Simulation summary

Li₄V₄Os₄Sn₃Pb (P4̄3m) was studied in SOGGA, where its unit cell volume equals 233.7 Å³ and its number of atoms in the cell equals 16. Sr₂ScAsO₆ (P4/mmm) was studied in PET-OMAD-S (machine-learned potential), where its volume of the conventional unit cell (10 atoms) equals 122.9 Å³. Co4Ag (R-3m) was studied in EAM (force field), where its volume of the conventional unit cell (hexagonal axes) equals 187.6 Å³, its number of formula units Z equals 3 and its volume per atom equals 12.51 Å³. W₃MoS₈ (Cm) was studied in MACE-MPA-0+D3(BJ) (machine-learned potential), where its volume of the conventional unit cell equals 423.8 Å³ and its number of atoms in the cell equals 24. Within PET-OMat-S (machine-learned potential), CuHg2GaSe4 (Fmm2) is found to have a unit cell volume of 846.1 Å³ and a number of formula units Z of 4. Within r²SCAN+rVV10, NbWO2Cl4 (C2/m) is found to have a unit cell volume (32 atoms) of 622.1 Å³. Hf₂SiAs₃ (P4̄m2) was studied in r2SCAN meta-GGA, where its unit cell volume (Z = 1) equals 108.5 Å³. CsAs₂Te₄ (P1) was studied in r²SCAN+rVV10, where its cell volume V (14 atoms) equals 525.0 Å³. Ca₂TiVO₆ (P2₁/c) was studied in r²SCAN+U, where its cell volume (Z = 2) equals 219.4 Å³ and its volume per atom equals 10.97 Å³. Ir₄Ni₂AlIn₅ (I4/mmm) was studied in HSEsol, where its unit cell volume equals 365.2 Å³ and its number of formula units Z equals 2. Within PBEsol+D4, Cs3SeO4F (P-43m) is found to have a unit cell volume (Z = 1) of 212.7 Å³ and a volume per atom of 23.63 Å³. CaNi₂Sb (R3̄m) was studied in r2SCAN meta-GGA, where its volume of the conventional unit cell (hexagonal axes) equals 233.5 Å³ and its number of formula units Z equals 3. Within DFT (PBE), ScTa2B6 (R-3m) is found to have a cell volume (hexagonal axes) of 251.4 Å³, a number of atoms in the cell of 27 and a volume per atom of 9.310 Å³. Within vdW-DF-cx, Nb3Se5Cl7 (P21/m) is found to have a cell volume V (Z = 2) of 737.1 Å³. InBN₂ (P3m1) was studied in revPBE, where its unit-cell volume equals 43.70 Å³, its number of atoms in the cell equals 4 and its volume per atom equals 10.93 Å³. Rh₅B (Cmcm) was studied in r2SCAN meta-GGA, where its volume of the unit cell (Z = 4) equals 301.7 Å³. Within r2SCAN meta-GGA, Ag₂MgGeS₄ (Pc) is found to have a cell volume (16 atoms) of 358.4 Å³. Within BLYP+U, Ti₅SnIn₂O₂ (I4/mmm) is found to have a unit cell volume (Z = 2) of 361.5 Å³ and a volume per atom of 18.07 Å³. SrCdSn (P6₃mc) was studied in HSE06 hybrid DFT, where its volume of the conventional unit cell (6 atoms) equals 175.8 Å³. C8H16N2NiS2 (C2/c) was studied in r²SCAN+rVV10, where its cell volume equals 982.5 Å³, its number of formula units Z equals 4 and its volume per atom equals 8.470 Å³. Within HSE06 hybrid DFT, Ti₂Pt₂Cu₂InAl (P4̄m2) is found to have a unit cell volume of 120.3 Å³ and a number of atoms in the cell of 8. half-Heusler HfNiSn (F4̄3m) was studied in MS2, where its unit cell volume equals 219.7 Å³, its number of formula units Z equals 4 and its volume per atom equals 18.31 Å³. B2 CaTl was studied in DFT (PBE), where its volume of the unit cell (Z = 1) equals 59.52 Å³ and its volume per atom equals 29.76 Å³. CrGeIrO₆ (P4₂nm) was studied in r²SCAN+U, where its cell volume V (18 atoms) equals 179.1 Å³. Within HSE06 hybrid DFT, Ba6NaCd2In3 (Immm) is found to have a cell volume of 958.5 Å³ and a number of formula units Z of 2. Within r2SCAN meta-GGA, Cd₂Os₂O₇ (Fd3̄m) is found to have a cell volume of 1064 Å³ and a number of atoms in the cell of 88. LaPtSb (F4̄3m) was studied in DFT (PBEsol), where its conventional cell volume equals 309.3 Å³, its number of atoms in the cell equals 12 and its volume per atom equals 25.78 Å³. Within r2SCAN meta-GGA, SrFeNiP₂ (I4̄m2) is found to have a unit cell volume (Z = 2) of 171.6 Å³. Within r2SCAN meta-GGA, Mg₄HgTe₅ (R3̄m) is found to have a unit cell volume (hexagonal axes) of 805.9 Å³ and a number of formula units Z of 3. Li₂ZnCl₄ (P4̄2m) was studied in r2SCAN meta-GGA, where its cell volume V equals 159.1 Å³ and its number of formula units Z equals 1. Ta₃Zr₃Sn₂ (Pmm2) was studied in PET-MAD-S 1.6 (machine-learned potential), where its volume of the unit cell (8 atoms) equals 162.2 Å³. Within r2SCAN meta-GGA, CuAlGe₂S₆ (C2/c) is found to have a cell volume (Z = 4) of 886.8 Å³.